LaInGe (Cmcm); r²SCAN; absolute value of the nuclear quadrupole coupling constant of indium: 259 MHz; maximum indium nuclear quadrupole resonance (NQR) frequency: 42.9 MHz; Vzz(Ge): -5.73 ×10²¹ V/m²; EFG asymmetry parameter η at the Ge site: 0.48; absolute value of the nuclear quadrupole coupling constant of germanium: 27.2 MHz; maximum germanium nuclear quadrupole resonance (NQR) frequency: 4.44 MHz
Bi1 La1 Pd4 (F-43m, cubic); HSE; computed E_gap: 0.00 eV
Zr5FeSb2 (I4/mcm); r²SCAN; ρλ figure of merit along the worst transport axis: 34.8 ×10⁻¹⁶ Ω m²; spin polarization of the current: -23 %
Cd1 Sb2 (I4122, tetragonal), +1.5% isotropic strain within the (110) plane; WC; mean density of states in a window of roughly ±0.2 eV centred on EF: 0.161 states/eV per atom
Se4 Te1 Ti1 (Imma, orthorhombic), holes; HSE06 with spin–orbit coupling; S at carrier concentration 1e+18 cm⁻³ and T = 300 K: 246 uV/K; S at carrier concentration 1e+19 cm⁻³ and T = 300 K: 94 uV/K; S at carrier concentration 1e+20 cm⁻³ and T = 300 K: 58 uV/K
Bi2Sb4As3Se3 (P-1); HSE; V/N: 26.0 Å³ per atom
Ga2 Pt1 Y1 (Cmcm, orthorhombic); r²SCAN; CIE L*: 78; redness (a*): 0.00; b* coordinate in CIELAB colour space: 6; chroma C*: 6
Pd1 Sr2 (I4/mmm, tetragonal); GGA-PBEsol; lowest zone-center optical phonon frequency (negative if imaginary): 54.78 1/cm